r2SCAN+rVV10 run on a-Ta–La–Nb–Ti–O (15.8 at.% Ta, 9.5 at.% La, 3.5 at.% Nb, 2.9 at.% Ti and 68.3 at.% O) (remark: a learned potential made the glass) finished: mean Born charge of La = 4.45 e, mean Born charge of Nb = 5.57 e, mean Born charge of O = -2.50 e, mean Born charge of Ta = 6.01 e, mean Born charge of Ti = 4.61 e